First-principles data

According to PET-OMAD-S (machine-learned potential), B8 AlP has a unit cell volume of 63.56 Å³ and a number of formula units Z of 2.
At the r²SCAN level, Sr₂Zn₂SiN₄ [P2₁/c] shows a cell volume V of 541.1 Å³ and a number of formula units Z of 4.
At the rev-vdW-DF2 level, Sn2S3 [P-3m1] shows a unit cell volume of 117.2 Å³ and a number of formula units Z of 1.
According to r2SCAN+rVV10, the nickel germanide NiGe₄ [P4/mmm] has a unit cell volume (5 atoms) of 84.55 Å³.
At the PET-OMat-S (machine-learned potential) level, Ba3SrCd2S6 [Cm] shows a volume of the unit cell of 692.2 Å³, a number of formula units Z of 2 and a volume per atom of 28.84 Å³.
At the r²SCAN level, Ti2IrGa3 [R-3m] shows a cell volume (hexagonal axes) of 273.5 Å³ and a number of atoms in the cell of 18.
According to PET-OMAD-S (machine-learned potential), Cd₃S₂Se [C2/c] has a conventional cell volume of 494.5 Å³ and a number of atoms in the cell of 24.
According to LDA, the hafnium titanium aluminum carbide Hf₂TiAlC₄ [Pmmm] has a unit cell volume of 87.93 Å³, a number of atoms in the cell of 8 and a volume per atom of 10.99 Å³.